Calculated properties

r2SCAN predicts that FeNi2Zn [I4/mmm] has a field gradient Vzz (Zn) of 0.10 ×10²¹ V/m², a field gradient's asymmetry (Zn) of 0.00, a quadrupole coupling size (Zn) of 0.302 MHz and a highest NQR line (Zn) of 0.090 MHz.
r2SCAN predicts that the Ca-Ni-Ga compound Ca2NiGa7 [#115] has a field gradient Vzz (Ca) of -0.97 ×10²¹ V/m², a field gradient's asymmetry (Ca) of 0.65, a quadrupole coupling size (Ca) of 0.962 MHz, a highest NQR line (Ca) of 0.197 MHz, a field gradient Vzz (Ni) of -0.65 ×10²¹ V/m² and a field gradient's asymmetry (Ni) of 0.00.
r2SCAN gives the Ba-In-Ga compound Ba2In2Ga [#12] a field gradient Vzz (Ga) of 4.20 ×10²¹ V/m², a field gradient's asymmetry (Ga) of 0.47, a quadrupole coupling size (Ga) of 17.4 MHz and a highest NQR line (Ga) of 8.99 MHz.
r2SCAN+rVV10 gives RbCe2CuTe4 [Cmcm] a field gradient Vzz (Rb) of 1.06 ×10²¹ V/m², a field gradient's asymmetry (Rb) of 0.42, a quadrupole coupling size (Rb) of 3.43 MHz, a highest NQR line (Rb) of 1.77 MHz, a field gradient Vzz (Cu) of -1.87 ×10²¹ V/m² and a field gradient's asymmetry (Cu) of 0.85.
r2SCAN+U predicts that Cr(BF4)F [#15] has a field gradient Vzz (Cr) of -4.60 ×10²¹ V/m², a field gradient's asymmetry (Cr) of 0.36, a quadrupole coupling size (Cr) of 16.7 MHz, a highest NQR line (Cr) of 8.52 MHz, a field gradient Vzz (B) of 0.41 ×10²¹ V/m² and a field gradient's asymmetry (B) of 0.98.
r2SCAN gives the Mg-Hf-In compound MgHf3In4 [#53] a field gradient Vzz (Mg) of -1.45 ×10²¹ V/m², a field gradient's asymmetry (Mg) of 0.88, a quadrupole coupling size (Mg) of 6.96 MHz and a highest NQR line (Mg) of 1.88 MHz.
r2SCAN predicts that SrPdAsO6 [#149] has a field gradient Vzz (Sr) of -7.81 ×10²¹ V/m², a field gradient's asymmetry (Sr) of 0.00, a quadrupole coupling size (Sr) of 57.6 MHz, a highest NQR line (Sr) of 9.60 MHz, a field gradient Vzz (As) of 1.88 ×10²¹ V/m² and a field gradient's asymmetry (As) of 0.00.
r2SCAN+rVV10 predicts that Cs6AtBr5 [C2/m] has a field gradient Vzz (At) of -1.66 ×10²¹ V/m² and a field gradient's asymmetry (At) of 0.03.
r2SCAN+rVV10 gives Nb2CTeSe [#156] a field gradient Vzz (C) of 0.21 ×10²¹ V/m², a field gradient's asymmetry (C) of 0.00, a field gradient Vzz (Te) of -21.3 ×10²¹ V/m², a field gradient's asymmetry (Te) of 0.00, a field gradient Vzz (Se) of -6.43 ×10²¹ V/m² and a field gradient's asymmetry (Se) of 0.00.
r2SCAN predicts that the Sc-Zr-Al compound Sc3ZrAl8 [#156] has a field gradient Vzz (Zr) of -0.86 ×10²¹ V/m², a field gradient's asymmetry (Zr) of 0.00, a quadrupole coupling size (Zr) of 3.67 MHz and a highest NQR line (Zr) of 1.10 MHz.
r2SCAN+rVV10 predicts that Cs2PdAs2 [Cmcm] has a field gradient Vzz (As) of 14.0 ×10²¹ V/m², a field gradient's asymmetry (As) of 0.05, a quadrupole coupling size (As) of 106 MHz and a highest NQR line (As) of 52.8 MHz.
r2SCAN+rVV10 predicts that FrEuPS4 [#11] has a field gradient Vzz (Fr) of 15.0 ×10²¹ V/m², a field gradient's asymmetry (Fr) of 0.67, a field gradient Vzz (Eu) of -8.91 ×10²¹ V/m², a field gradient's asymmetry (Eu) of 0.54, a quadrupole coupling size (Eu) of 195 MHz and a highest NQR line (Eu) of 55.5 MHz.
r2SCAN+rVV10 predicts that SrCuInTe3 [P21/m] has a field gradient Vzz (Sr) of 1.40 ×10²¹ V/m², a field gradient's asymmetry (Sr) of 0.08, a quadrupole coupling size (Sr) of 10.3 MHz, a highest NQR line (Sr) of 1.71 MHz, a field gradient Vzz (Cu) of -1.53 ×10²¹ V/m² and a field gradient's asymmetry (Cu) of 0.82.
r2SCAN+U predicts that Rb2Ni(H2P2O7)2·2H2O [#2] has a field gradient Vzz (Rb) of -3.26 ×10²¹ V/m², a field gradient's asymmetry (Rb) of 0.24, a quadrupole coupling size (Rb) of 10.5 MHz, a highest NQR line (Rb) of 5.31 MHz, a field gradient Vzz (Ni) of 0.72 ×10²¹ V/m² and a field gradient's asymmetry (Ni) of 0.50.
r2SCAN+U+rVV10 predicts that CsAgFe2Br8 (cesium silver iron bromide) [#147] has a field gradient Vzz (Fe) of 0.51 ×10²¹ V/m² and a field gradient's asymmetry (Fe) of 0.11.
r2SCAN+U gives CaFeV(P2O7)2 [P1] a field gradient Vzz (Ca) of -5.32 ×10²¹ V/m², a field gradient's asymmetry (Ca) of 0.57, a quadrupole coupling size (Ca) of 5.25 MHz, a highest NQR line (Ca) of 1.09 MHz, a field gradient Vzz (Fe) of 16.5 ×10²¹ V/m² and a field gradient's asymmetry (Fe) of 0.22.
r2SCAN predicts that the V-Rh-Pt compound V3Rh2Pt3 [#71] has a field gradient Vzz (Rh) of -1.75 ×10²¹ V/m² and a field gradient's asymmetry (Rh) of 0.60.
r2SCAN predicts that La3NbN4 (lanthanum niobium nitride) [#31] has a field gradient Vzz (Nb) of 11.4 ×10²¹ V/m², a field gradient's asymmetry (Nb) of 0.12, a quadrupole coupling size (Nb) of 88.6 MHz and a highest NQR line (Nb) of 14.7 MHz.
r2SCAN+U predicts that CuMg30ZnO32 (copper magnesium zinc oxide) [#123] has a field gradient Vzz (Cu) of 25.6 ×10²¹ V/m², a field gradient's asymmetry (Cu) of 0.00, a quadrupole coupling size (Cu) of 136 MHz, a highest NQR line (Cu) of 68.0 MHz, a field gradient Vzz (Zn) of 4.29 ×10²¹ V/m² and a field gradient's asymmetry (Zn) of 0.00.
r2SCAN gives Gd4Si3S12 [#161] a field gradient Vzz (Si) of 1.99 ×10²¹ V/m² and a field gradient's asymmetry (Si) of 0.80.
r2SCAN predicts that Y4Al2P [C2/m] has a field gradient Vzz (Al) of -0.91 ×10²¹ V/m², a field gradient's asymmetry (Al) of 0.57, a quadrupole coupling size (Al) of 3.22 MHz, a highest NQR line (Al) of 0.915 MHz, a field gradient Vzz (P) of 1.46 ×10²¹ V/m² and a field gradient's asymmetry (P) of 0.28.
r2SCAN gives CuZnGaSe3 (copper zinc gallium selenide) [#8] a field gradient Vzz (Cu) of 2.03 ×10²¹ V/m², a field gradient's asymmetry (Cu) of 0.41, a quadrupole coupling size (Cu) of 10.8 MHz, a highest NQR line (Cu) of 5.55 MHz, a field gradient Vzz (Zn) of 1.48 ×10²¹ V/m² and a field gradient's asymmetry (Zn) of 0.91.
r2SCAN+rVV10 gives Tl3NpSn2S6 (thallium neptunium tin sulfide) [#12] a field gradient Vzz (Sn) of -0.63 ×10²¹ V/m² and a field gradient's asymmetry (Sn) of 0.61.
r2SCAN predicts that the Sr-Co-Zn-Ga compound SrCoZn2Ga [#123] has a field gradient Vzz (Sr) of -0.21 ×10²¹ V/m², a field gradient's asymmetry (Sr) of 0.00, a quadrupole coupling size (Sr) of 1.55 MHz, a highest NQR line (Sr) of 0.258 MHz, a field gradient Vzz (Co) of 1.18 ×10²¹ V/m² and a field gradient's asymmetry (Co) of 0.00.
r2SCAN gives the Sr-Ag-Ga-Sn compound SrAg2GaSn [#44] a field gradient Vzz (Sr) of -2.39 ×10²¹ V/m², a field gradient's asymmetry (Sr) of 0.80, a quadrupole coupling size (Sr) of 17.6 MHz, a highest NQR line (Sr) of 2.77 MHz, a field gradient Vzz (Ga) of 1.14 ×10²¹ V/m² and a field gradient's asymmetry (Ga) of 0.82.
r2SCAN gives Mg2Pd3Ag [P4/mmm] a field gradient Vzz (Mg) of -0.10 ×10²¹ V/m², a field gradient's asymmetry (Mg) of 0.00, a quadrupole coupling size (Mg) of 0.467 MHz, a highest NQR line (Mg) of 0.140 MHz, a field gradient Vzz (Ag) of -1.16 ×10²¹ V/m² and a field gradient's asymmetry (Ag) of 0.00.
r2SCAN gives the V-Co-Pt compound VCoPt2 [#123] a field gradient Vzz (V) of -2.36 ×10²¹ V/m², a field gradient's asymmetry (V) of 0.00, a quadrupole coupling size (V) of 2.96 MHz, a highest NQR line (V) of 0.635 MHz and a field gradient's asymmetry (Co) of 0.00.
r2SCAN gives BaPd2Si [P63/mmc] a field gradient Vzz (Ba) of -18.6 ×10²¹ V/m², a field gradient's asymmetry (Ba) of 0.00, a quadrupole coupling size (Ba) of 106 MHz, a highest NQR line (Ba) of 53.0 MHz, a field gradient Vzz (Pd) of 9.96 ×10²¹ V/m² and a field gradient's asymmetry (Pd) of 0.00.
r2SCAN predicts that the Cu-Ag compound CuAg8 [#12] has a field gradient Vzz (Cu) of -0.38 ×10²¹ V/m², a field gradient's asymmetry (Cu) of 0.33, a quadrupole coupling size (Cu) of 2.03 MHz and a highest NQR line (Cu) of 1.03 MHz.
r2SCAN+U gives SrPu4O12 (strontium plutonium oxide) [#12] a field gradient Vzz (Sr) of 4.36 ×10²¹ V/m², a field gradient's asymmetry (Sr) of 0.98, a quadrupole coupling size (Sr) of 32.1 MHz and a highest NQR line (Sr) of 4.91 MHz.
r2SCAN predicts that the Ba-Rh-Sn compound BaRh2Sn [#194] has a field gradient Vzz (Sn) of 19.6 ×10²¹ V/m² and a field gradient's asymmetry (Sn) of 0.00.
r2SCAN+rVV10 gives C9H8Cl2O [#14] a field gradient Vzz (O) of -17.5 ×10²¹ V/m², a field gradient's asymmetry (O) of 0.23, a quadrupole coupling size (O) of 10.9 MHz and a highest NQR line (O) of 3.22 MHz.